DFT results

Within r2SCAN meta-GGA, Li2BiPaO6 [R-3] is found to have a distance to the next valence band of 0.38 eV.